Computed values

With r2SCAN+rVV10, we obtain for RuLa₆I₁₀ (P1̄) a Ru-site V_zz of 33.0 ×10²¹ V/m², a (V_xx − V_yy)/V_zz at the Ru site of 0.05, a size of the Ru NMR quadrupolar coupling C_Q of 367 MHz and a highest-frequency Ru NQR line of 110 MHz.
Calculations on MnCr₂V₈ (C2/m) with DFT (r2SCAN) yield a DOS at the Fermi level of 0.88 per eV per atom.
Calculations on Ge–Si–Te–Se glass (7 at.% Ge, 9 at.% Si, 62 at.% Te and 22 at.% Se) with r2SCAN+rVV10 (remark: a learned potential made the glass; its conductivities tend to be high) yield a Cahill–Pohl κ_min at 300 K of 0.24 W/(m·K), a κ_min (Cahill-Pohl, high-T limit) of 0.24 W/(m·K), a longitudinal speed of sound of 2.16 km s⁻¹ and a transverse speed of sound of 1.19 km s⁻¹.
Calculations on holes in rock-salt LaSb (Fm-3m) with r2SCAN + SOC (remark: The undoped crystal's own electrons and holes change the coefficient by 10 μV/K or more up to 10²⁰ per cm³ at 300 K, up to 10²⁰ at 600 K and up to 10²⁰ at 900 K, and the second set's often at heavier doping and lower temperature too. Those values, of which some even have their sign reversed, hang on the overlap, and on giving electrons and holes the same relaxation time. r2SCAN can close a real gap. HSE06 gives these bands no gap) yield a Seebeck coefficient (1e+18 cm⁻³ doping, 900 K) of -25 uV/K, a Seebeck coefficient (1e+19 cm⁻³ doping, 900 K) of -24 uV/K, a Seebeck coefficient (1e+20 cm⁻³ doping, 900 K) of -7 uV/K and a Seebeck coefficient (1e+21 cm⁻³ doping, 900 K) of 88 uV/K.
With DFT (r2SCAN), we obtain for the NiCo₃(112̄0) surface (R3̄m) (7.3 Å film) a workfunction of 4.40 eV.
With r2SCAN+U+rVV10, we obtain for MnI3 (C2/m) a calculated band gap in the semiconducting spin channel of 2.76 eV.
With r2SCAN+rVV10, we obtain for Fm-3m Cu(111) on P63/mmc Ru(0001), fit 4 a work per unit area to separate the interface into two free surfaces of 3.98 J/m2, a minimum distance across the interface d_min of 2.44 Å and a contact potential difference of -0.344 eV.
With r2SCAN+rVV10, we obtain for HfY₂Rb₂Se₆ (C2/m) a nearest-neighbour Hf–Se distance of 2.70 Å, a nearest-neighbour Y–Se distance of 2.85 Å and a nearest-neighbour Rb–Se distance of 3.39 Å.
Calculations on NpFrS₂ (P6₃/mmc) with r2SCAN+rVV10 yield an average Bader volume of Fr of 39.6 Å3, an average Bader volume of Np of 21.6 Å3 and an average Bader volume of S of 31.7 Å3.
With DFT (r2SCAN), we obtain for Ba2FeO4 (P21/c) a calculated minimum vertical gap between the valence and conduction bands of 1.24 eV.
Calculations on half-Heusler SnAuMg (F4̄3m) with DFT (r2SCAN) yield a formation energy per atom of -0.47 eV per atom.
Calculations on FeNbTi (Imma) with PET-OMat-S (machine-learned potential) yield a lowest zone-centre optic mode frequency (negative when imaginary) of 57.05 cm-1.
Calculations on Sr₂AsI (R3̄m) with DFT (PBEsol) yield a frequency of the highest optical mode at Γ in the computed cell of 162.7 cm-1.
Calculations on NiIr₂Ge (Fmmm) with DFT (r2SCAN) (remark: metallic, and in good metals electrons carry most of the heat) yield a bulk-to-shear modulus ratio of 2.79, a longitudinal sound velocity of 4.93 km s⁻¹, a transverse wave speed c_T of 2.43 km s⁻¹, a Debye sound velocity v_D of 2.73 km s⁻¹, a Θ_D of 343 K and a theoretical minimum κ_L of 0.97 W/(m·K).
Calculations on huntite-type gadolinium aluminum borate with r2SCAN shifted to the HSE06 gap yield an ordinary index n_o at 589 nm (E ⊥ c) of 1.71 and an index of refraction for c-polarized light (589 nm) of 1.65.
With AM05, we obtain for WCo3Si5 (I-4m2) a DOS within ~0.2 eV of E_F of 0.280 states/eV per atom.
With hybrid DFT (HSE06), we obtain for ZnCu₂CaBa₂O₆ (P4/mmm) a largest magnitude of the magnetisation integrated over one Cu-centred atomic sphere of 0.65 μ_B.
Calculations on the In₅PAs₄(100) surface (Imm2) (8.5 Å film) with mBEEF yield a conduction band minimum below the vacuum level of 4.13 eV.
Calculations on Pt₂Pd₈Ge (C2/m) with DFT (r2SCAN) yield a plasma energy of 3.67 eV, a square root of the mean-square Fermi velocity of 2.63 ×10⁵ m/s, a λ × ρ_0 of 11.6 ×10⁻¹⁶ Ω m², a minimum plasma frequency of 3.24 eV, a plasma frequency along the direction where it is highest of 3.89 eV and a ρ_0λ along the best axis of 10.4 ×10⁻¹⁶ Ω m².
With HSE06 + SOC, we obtain for RhSbS4 (C2/m) an intrinsic carrier concentration n_i at T = 900 K of 1e+16 cm⁻³.
Calculations on TaSr₂O₃N (Cmcm) with DFT (r2SCAN) yield a conduction-band effective mass along c of 0.17 m0 and a m_e*[010] of 0.28 m0.
Calculations on Al₃Cu₂NiTiSc₂ (Amm2) with DFT (r2SCAN) yield a number of 3d electrons per scandium atom in filled states of 1.9, a band center ε_3d − E_F of occupied Sc states of -1.94 eV, a number of 3d electrons per titanium atom in filled states of 2.9, a band center ε_3d − E_F of occupied Ti states of -1.62 eV, a number of 3d electrons per nickel atom in filled states of 8.9 and a band center ε_3d − E_F of occupied Ni states of -2.27 eV.
With DFT (r2SCAN), we obtain for MnIrZn2 (I4/mmm) a magnitude of the Mn spin magnetic moment with spin-orbit coupling of 3.88 μ_B, a magnitude of the Ir spin magnetic moment with spin-orbit coupling of 0.31 μ_B and a net spin moment with SOC of 4.19 μB per formula unit.
Calculations on Ir₂Mg₂Ge (C2/c) with DFT (r2SCAN) yield an absorptive part ε_2 of the interband dielectric function averaged from 800 to 2500 nm of 34.